[PET-OMat-S (machine-learned potential)] PdCu2Sn (P-6m2): formation energy = 0.04 eV atom⁻¹
[r²SCAN+U] V2O3F4 (P-1): formation energy = -2.61 eV atom⁻¹
[r²SCAN+rVV10] rubidium tetrachloroplatinate (No. 123): formation energy = -1.62 eV atom⁻¹
[DFT (PBE)] Ta3Fe2Si3C (P63/mcm), no spin: formation energy = -0.46 eV atom⁻¹
[DFT-LDA] CsAgPb3 (I-4m2): formation energy = 0.00 eV atom⁻¹
[r²SCAN+U] calcium titanate (No. 148): formation energy = -3.41 eV atom⁻¹ [observed: CaTiO3 (Pnma): formation enthalpy -397.4 kcal/mol]
[DFT (PBE)] CaZnO2 (No. 141) (remark: doubtful: it includes the strain energy of another functional's geometry): formation energy = -2.08 eV atom⁻¹
[r2SCAN meta-GGA] AuV2S4 (Imm2): formation energy = -0.90 eV atom⁻¹
[r2SCAN meta-GGA] WSiC2 (No. 156): formation energy = 0.16 eV atom⁻¹
[HSE06 hybrid DFT] CaAl2Si2-type BaMg2As2: formation energy = -1.09 eV atom⁻¹
[r2SCAN meta-GGA] LiFeS2 (No. 156): formation energy = -0.82 eV atom⁻¹
[r2SCAN meta-GGA] RbInW2O8 (No. 164): formation energy = -2.25 eV atom⁻¹
[MS2] GaB2P3 (I-4m2) (remark: doubtful: it includes the strain energy of another functional's geometry): formation energy = -0.27 eV atom⁻¹
[HSEsol] TlCdF3 (Pm-3m): formation energy = -2.07 eV atom⁻¹
[HSE06 hybrid DFT] cesium fluorosulfate (No. 160): formation energy = -1.90 eV atom⁻¹
[r2SCAN meta-GGA] CaLa3H8 (No. 221): formation energy = -0.70 eV atom⁻¹
[r²SCAN+rVV10] Bi(HF2)F4 (P-1): formation energy = -1.90 eV atom⁻¹
[r²SCAN+rVV10] Zn3SiAs2Te2 (No. 5): formation energy = -0.32 eV atom⁻¹
[r2SCAN meta-GGA] SrWN3 (No. 1): formation energy = -0.82 eV atom⁻¹
[r2SCAN meta-GGA] BaRh2O4 (No. 166): formation energy = -1.52 eV atom⁻¹
[r2SCAN meta-GGA] Ti4NiH5 (No. 44): formation energy = -0.46 eV atom⁻¹
[DFT (PBE)] K3Tl3Cr2Se6 (No. 189): formation energy = -0.67 eV atom⁻¹
[DFT (PBEsol)] Li2WO4·H2O (No. 4): formation energy = -1.92 eV atom⁻¹
[r2SCAN meta-GGA] NaLiO (No. 62): formation energy = -1.63 eV atom⁻¹
[r2SCAN meta-GGA] Sr2ZnSi2O7 (P-421m): formation energy = -3.02 eV atom⁻¹
[PBE0] K2ThF6 (No. 189): formation energy = -3.77 eV atom⁻¹
[r2SCAN meta-GGA] Lu2Co3Si5 (No. 15): formation energy = -0.70 eV atom⁻¹
[r2SCAN meta-GGA] Li2Tl2In (No. 139): formation energy = -0.20 eV atom⁻¹
[r²SCAN+rVV10] Ti2Be (No. 123): formation energy = 0.19 eV atom⁻¹
[r²SCAN+U+rVV10] MnI2 (Ibam): formation energy = -0.78 eV atom⁻¹ [observed: MnI2 (P-3m1): formation enthalpy -58 kcal/mol (298 K)]
[r2SCAN meta-GGA] YTiNbO6 (No. 8): formation energy = -3.39 eV atom⁻¹
[r²SCAN+rVV10] Cs5Cd2Tl11 (Amm2): formation energy = -0.18 eV atom⁻¹